Computed values

cubic Na4IF3 [Pm-3m] by PBEsol => formation energy -2.04 eV/atom
alpha-HfNBr by r2SCAN => formation energy -1.91 eV/atom
Hf2Ni2Sn [P3m1] by r2SCAN => formation energy -0.47 eV/atom
KLiBe2F6 [P1] by r²SCAN+rVV10 => formation energy -3.37 eV/atom
tetragonal NiCuAu2 [P4/mmm] by r2SCAN => formation energy 0.03 eV/atom
RbCaAs [P4/nmm] by HSEsol => formation energy -0.95 eV/atom
trigonal MgCdBeS3 [P3m1] by PBEsol => formation energy -0.93 eV/atom
D022 NbPd3 [I4/mmm] by LDA => formation energy -0.48 eV/atom
VH2BO5 [P1] by r2SCAN => formation energy -1.99 eV/atom
α-TiNBr [Pmmn] by r2SCAN => formation energy -1.61 eV/atom
Th3InN [Pm-3m] by r2SCAN => formation energy -0.84 eV/atom
NaGe2N3 [Cmc21] by r2SCAN => formation energy -0.34 eV/atom